Within r2SCAN+rVV10, monoclinic SrSn3Se4 (Pm) is found to have a hull distance of 31 meV per atom, a cohesive energy per atom of 3.82 eV per atom, a volumetric mass density of 5.69 g/cm3 and a DFT+SOC formation energy of -0.917 eV per atom.

Within r2SCAN+rVV10, trigonal Cs3Hg2CdCl9 (P-3m1) is found to have a hull distance of 7 meV per atom, a cohesive energy per atom of 2.75 eV per atom, a volumetric mass density of 4.68 g/cm3 and a DFT+SOC formation energy of -1.611 eV per atom.

Within r2SCAN+rVV10, (NS2)(AsF6) (C2/m) is found to have a hull distance of 62 meV per atom, a cohesive energy per atom of 3.49 eV per atom and a volumetric mass density of 2.93 g/cm3. As measured, it has a density of 2.66 g/cm³ (monoclinic, single crystal, 293 K, X-ray density, X-ray diffraction).

rhombohedral Ba2LuBiO6 (R-3) was studied in r2SCAN meta-GGA, where its hull distance equals 0.0 meV per atom, its cohesive energy per atom equals 5.45 eV per atom, its volumetric mass density equals 8.09 g/cm3 and its DFT+SOC formation energy equals -2.629 eV per atom.

Within r2SCAN meta-GGA, SrMgPH (R-3m) is found to have a hull distance of 16 meV per atom, a cohesive energy per atom of 3.26 eV per atom and a volumetric mass density of 2.86 g/cm3.

Within r2SCAN+rVV10, triclinic C4H6ON2S2 (P-1) is found to have a hull distance of 267 meV per atom, a cohesive energy per atom of 4.34 eV per atom and a volumetric mass density of 1.61 g/cm3.

rhombohedral K3PuCl6 (R-3) was studied in r2SCAN+rVV10, where its hull distance equals 54 meV per atom, its cohesive energy per atom equals 3.80 eV per atom, its volumetric mass density equals 2.81 g/cm3 and its DFT+SOC formation energy equals -2.359 eV per atom.

monoclinic RaMn2O(PO4)2 (C2) was studied in r2SCAN+U, where its hull distance equals 26 meV per atom, its volumetric mass density equals 4.72 g/cm3 and its DFT+SOC formation energy equals -2.549 eV per atom.

Within r2SCAN+rVV10, orthorhombic ordered KCuSe0.5S0.5 (Amm2) is found to have a hull distance of 27 meV per atom, a cohesive energy per atom of 3.46 eV per atom and a volumetric mass density of 3.16 g/cm3.

hexagonal rubidium cobalt trichloride (P6_3/mmc) was studied in r2SCAN+U+rVV10, where its hull distance equals 0.0 meV per atom and its volumetric mass density equals 3.37 g/cm3.

triclinic C8H8BrNO (P-1) was studied in r2SCAN+rVV10, where its hull distance equals 333 meV per atom, its cohesive energy per atom equals 4.77 eV per atom and its volumetric mass density equals 1.80 g/cm3.

PaTeClO6 (Imma) was studied in r2SCAN meta-GGA, where its hull distance equals 90 meV per atom, its cohesive energy per atom equals 4.86 eV per atom, its volumetric mass density equals 4.98 g/cm3 and its DFT+SOC formation energy equals -1.860 eV per atom.